First-principles data

wurtzite-derived zinc antimony nitride by r2SCAN meta-GGA → ion-clamped dielectric constant (r²SCAN) 7.36